Computed values

r2SCAN gives Zn$_2$RuZr [Pmmn, no. 59] a principal EFG component V$_{zz}$ at the Zr site of 5.70 ×10²¹ V/m², an asymmetry parameter of the electric field gradient at Zr of 0.17, a size of the Zr NMR quadrupolar coupling C$_Q$ of 24.2 MHz, a frequency of the uppermost Zr NQR line of 7.23 MHz, a principal EFG component V$_{zz}$ at the Ru site of 5.83 ×10²¹ V/m² and an asymmetry parameter of the electric field gradient at Ru of 0.03.

r2SCAN+rVV10 gives SbBrO2F6 [P2/c] a n(Sb 5s) per atom summed over filled states of 0.6, a barycentre of the filled part of the Sb 5s band referenced to the valence band edge E$_v$ of -7.12 eV, a n(Sb 5p) per atom summed over filled states of 0.8, a barycentre of the filled part of the Sb 5p band referenced to the valence band edge E$_v$ of -3.75 eV, a n(Br 4p) per atom summed over filled states of 2.7 and a barycentre of the filled part of the Br 4p band referenced to the valence band edge E$_v$ of -4.91 eV.

r2SCAN predicts that Ga$_2$Zn$_4$Y [Cmmm, no. 65] has a shear modulus of 46.0 GPa, a Young's modulus of 117 GPa, a Poisson ratio (ν) of 0.27, a density ρ of 6.88 g/cc, a bulk modulus (K) of 86.1 GPa and a universal anisotropy of 0.08.

r2SCAN predicts that Ga$_4$PtSr [Cmcm, no. 63] has a principal EFG component V$_{zz}$ at the Sr site of 3.99 ×10²¹ V/m², an asymmetry parameter of the electric field gradient at Sr of 0.02, a size of the Sr NMR quadrupolar coupling C$_Q$ of 29.4 MHz and a frequency of the uppermost Sr NQR line of 4.91 MHz.

PET-MAD-S 1.6 (machine-learned potential) gives AgAlTe2 [I-42d] an E$_f$ of -0.45 eV/atom.

r2SCAN+rVV10 predicts that TbNdBr$_5$ [P2$_1$/m, no. 11] (remark: 4f levels left out) has an E_above_hull of 0.0 meV atom⁻¹, a density ρ of 5.62 g/cc and a net moment of the non-4f electrons of 0.00 μB per formula unit.

r2SCAN predicts that Ga$_2$CuY$_2$ [C2/m, no. 12] has an average net Bader charge per Y atom of 1.61 e, an average net Bader charge per Cu atom of -0.84 e and an average net Bader charge per Ga atom of -1.19 e.

r2SCAN gives rubidium chlorochromate [P2$_1$/c, no. 14] a frequency of the highest polar LO mode of 1045 cm-1.

PET-OMAD-S (machine-learned potential) gives 4H hexagonal metallic silver ((0001) biaxial strain, ε$_∥$ = +2%, ε$_⊥$ = 0) a minimum optical phonon frequency ω$_{min}$ at the Γ point (imaginary modes negative) of 59.46 cm-1.

r2SCAN predicts that Cu$_3$Rh [Pm$\bar{3}$m, no. 221] has a principal EFG component V$_{zz}$ at the Rh site of 0.00 ×10²¹ V/m², a principal EFG component V$_{zz}$ at the Cu site of 1.38 ×10²¹ V/m², an asymmetry parameter of the electric field gradient at Cu of 0.00, a size of the Cu NMR quadrupolar coupling C$_Q$ of 7.36 MHz and a frequency of the uppermost Cu NQR line of 3.68 MHz.

r2SCAN+rVV10 gives In5Sn2Bi4 [P2/m] a reflectivity at 450 nm of 72 %, a reflectivity at 550 nm of 74 %, a reflectivity at 633 nm of 75 % and a reflectivity at 650 nm of 75 %.

r2SCAN+rVV10 gives CuSe$_6$Br$_2$ [P$\bar{1}$, no. 2] an effective hole mass 24° away from the [1$\bar{1}$0] direction of 2.6 m_e, a hole effective mass at 15° from the normal to the ab plane of 5.2 m_e and an effective hole mass 14° away from the [110] direction of 5.3 m_e.

PBEsol predicts that VRuFe2 [P4/mmm] has an atomic volume of 11.7 Å3/atom.

HSE06 with spin–orbit coupling gives electrons in Ga3AlP4 [P-43m] an absolute Seebeck coefficient S(T = 900 K) at doping level N = 1e+18 cm⁻³ of -668 μV K⁻¹, an absolute Seebeck coefficient S(T = 900 K) at doping level N = 1e+19 cm⁻³ of -470 μV K⁻¹, an absolute Seebeck coefficient S(T = 900 K) at doping level N = 1e+20 cm⁻³ of -277 μV K⁻¹ and an absolute Seebeck coefficient S(T = 900 K) at doping level N = 1e+21 cm⁻³ of -125 μV K⁻¹.

r2SCAN with HSE06 band edges predicts that a missing vanadium atom (Va$_{V}$) in V$_2$SnSrO$_8$ [C2/c, no. 15] (in the growth limit that most favours this defect) has a formation energy at the VBM for charge state +3 of 2.30 eV, a formation energy at the VBM for charge state +2 of 2.43 eV, a formation energy at the VBM for charge state +1 of 3.99 eV, a formation energy at the VBM for charge state 0 of 6.65 eV, a formation energy at the VBM for charge state -1 of 9.56 eV and a formation energy at the VBM for charge state -2 of 13.10 eV.

PET-OMAD-S (machine-learned potential) predicts that RbCsTe [P4$_2$/mmc, no. 131] has an atomic volume of 53.5 Å3/atom.

r2SCAN gives KCuCO$_3$F [Pmc2$_1$, no. 26] (remark: without LO-TO splitting) a highest optical phonon frequency at Γ of 1568 cm-1.

r2SCAN gives Al$_2$Cu$_2$PdNiZr$_2$ [P$\bar{4}$m2, no. 115] a L* of 70, an a* of 2, a CIE 1976 b* coordinate of -2 and a colour coordinate C* (CIELAB) of 3.

r2SCAN predicts that MoU$_2$K$_2$O$_{10}$ [P2$_1$/c, no. 14] has an E_above_hull of 0.0 meV atom⁻¹, a cohesive energy of 5.95 eV/atom, a density ρ of 5.13 g/cc and a ΔE$_f$ with SOC of -2.856 eV/atom.

r2SCAN+rVV10 predicts that AlNi$_6$Si [P4/mmm, no. 123] has a magnetic moment per atom of 0.15 μ_B/atom.

r2SCAN gives Sr2PdSn2 [C2/m] an E$_f$ of -0.77 eV/atom.

HSE06 gives a Ca–C defect pair (Ca$_{Zr}$–C$_{O}$) in monoclinic zirconium(IV) oxide [P2$_1$/c, no. 14] (remark: the host may rearrange around C_O–Ca_Zr(+2); the host may rearrange around C_O(+4)) a pairing energy for C$_{O}^{4+}$ + Ca$_{Zr}^{2-}$ ⇌ (C$_{O}$–Ca$_{Zr}$)$^{2+}$ (isolated defects minus complex) of 2.38 eV.

r2SCAN predicts that LaY7Sc2 [Immm] has an elastic constant C$_{11}$ of 70.0 GPa, an elastic constant C$_{12}$ of 22.7 GPa, an elastic constant C$_{13}$ of 24.5 GPa, an elastic constant C$_{22}$ of 75.2 GPa, an elastic constant C$_{23}$ of 13.1 GPa and an elastic constant C$_{33}$ of 72.7 GPa.

r2SCAN predicts that AlZnPt$_2$Ba [I$\bar{4}$m2, no. 119] has an E$_f$ of -0.84 eV/atom.

r2SCAN predicts that AlMn$_8$W$_3$ [P3m1, no. 156] has a mean Bader atomic volume of tungsten of 17.6 Å³, a mean Bader atomic volume of manganese of 11.9 Å³ and a mean Bader atomic volume of aluminum of 9.4 Å³.

r2SCAN gives GaLuO$_3$ [P6$_3$cm, no. 185] a mean Bader atomic volume of lutetium of 11.4 Å³, a mean Bader atomic volume of gallium of 8.3 Å³ and a mean Bader atomic volume of oxygen of 13.1 Å³.

r2SCAN gives Al$_6$MgO$_{10}$ [Cm, no. 8] (remark: signs depend on the cell's orientation) a second-harmonic generation coefficient d33 of 0.06 pm/V, a second-harmonic generation coefficient d31 of 0.02 pm/V, a second-harmonic generation coefficient d13 of 0.02 pm/V, a second-harmonic generation coefficient d32 of 0.01 pm/V, a second-harmonic generation coefficient d12 of -0.01 pm/V and a second-harmonic generation coefficient d11 of 0.00 pm/V.

r2SCAN predicts that AlIrSr [P4/nmm, no. 129] has a volume-specific absorption cross-section σ$_{abs}$/V of a small sphere in H₂O (400–700 nm) of 19 μm²/μm³ and a volume-specific absorption cross-section σ$_{abs}$/V of a small sphere in H₂O (700–1350 nm) of 4.3 μm²/μm³.

r2SCAN predicts that Al$_2$Au$_4$Y$_3$ [Amm2, no. 38] has an elastic constant C$_{44}$ of 33.2 GPa, an elastic constant C$_{55}$ of 54.0 GPa and an elastic constant C$_{66}$ of 58.3 GPa.

HSE06 predicts that MgNd$_2$Se$_4$ [Fd$\bar{3}$m, no. 227] (remark: 4f levels left out) has a theoretical min. direct gap of 1.83 eV and a theoretical SOC-corrected band gap of 1.69 eV.

r2SCAN with HSE06 band edges gives the O self-interstitial (O$_{i}$) in orthorhombic aluminium molybdate (in the growth limit that most favours this defect) a formation energy at the VBM for charge state +2 of 2.12 eV, a formation energy at the VBM for charge state +1 of 1.34 eV, a formation energy at the VBM for charge state 0 of 2.54 eV, a formation energy at the VBM for charge state -1 of 5.80 eV and a formation energy at the VBM for charge state -2 of 9.29 eV.

r2SCAN predicts that CoFeZr$_2$ [P4/mmm, no. 123] has a L* of 77, an a* of -1, a CIE 1976 b* coordinate of 0.00 and a colour coordinate C* (CIELAB) of 1.